First-principles data

YRh2 [P63/mmc], (21-30)-oriented surface by r2SCAN => surface energy per unit area 1.9 J m⁻²
Na3TaF8 [C2/c] by r2SCAN => rms displacement of Na along the a axis at 298 K 0.149 Å, b-axis RMS displacement of Na at 298 K 0.116 Å, rms displacement of Na along c at 298 K 0.156 Å, rms displacement of Ta along the a axis at 298 K 0.093 Å, b-axis RMS displacement of Ta at 298 K 0.085 Å, rms displacement of Ta along c at 298 K 0.094 Å
PbB2O3F2 [P31m], holes by HSE06 + spin-orbit coupling => S (600 K, doping 1e+18 cm⁻³) 793 uV/K, S (600 K, doping 1e+19 cm⁻³) 595 uV/K, S (600 K, doping 1e+20 cm⁻³) 398 uV/K, S (600 K, doping 1e+21 cm⁻³) 212 uV/K
BaCu9Zn4 [I4/mcm] by r2SCAN => net magnetization 0.0 μB/atom
SrZnHf2N4 [Cmcm], n-type conduction by r²SCAN + spin-orbit coupling (remark: The undoped crystal's own electrons and holes change the coefficient by 10 μV/K or more up to 10¹⁸ per cm³ at 900 K, and the second set's often at heavier doping and lower temperature too. Those values hang on the gap, and on giving electrons and holes the same relaxation time. r2SCAN usually makes a gap too narrow. HSE06 gives these bands a gap of 1.57 eV) => S (900 K, doping 1e+18 cm⁻³) -549 uV/K, S (900 K, doping 1e+19 cm⁻³) -393 uV/K, S (900 K, doping 1e+20 cm⁻³) -205 uV/K, S (900 K, doping 1e+21 cm⁻³) -69 uV/K
AlScZr2 [Pmm2] by PBEsol => D(E) averaged from about 0.2 eV below to about 0.2 eV above EF 1.164 states/eV per atom, avg. Fermi velocity vF 2.359 10⁵ m/s, VRH shear modulus G 38.23 GPa, Young's modulus E in the Hill approximation 99.95 GPa, polarization-averaged intraband plasma energy 3.477 eV, direction-averaged ρλ 11.91 10⁻¹⁶ Ω m²
SrGa2O4 [P21/c], interstitial Sr, in the growth that favours it most by r²SCAN with HSE06 band edges (remark: further charges may be stable) => E_form (EF at midgap) -1.20 eV
ZnInPS [R3m], O on P's site by r²SCAN with HSE06 band edges (remark: further charges may be stable) => transition level ε(+1/-1) measured from the VBM 1.41 eV, transition level ε(+1/-1) measured down from the CBM 0.28 eV
ZrMoMn [Imma] by r2SCAN => D(EF) 0.69 per eV per atom
AgPaSe3 [C2/m] by r2SCAN => r2SCAN band gap before spin-orbit correction 1.10 eV
Tl3UNp2Te6 [C2/m] by r²SCAN+rVV10 => energy above hull (E_hull) 0.0 meV atom⁻¹, cohesive energy 4.12 eV per atom, ρ_calc 8.10 g/cc, formation enthalpy with spin-orbit coupling -0.851 eV per atom
huntite-type terbium gallium borate by r2SCAN => atomic volume 10 Å³ per atom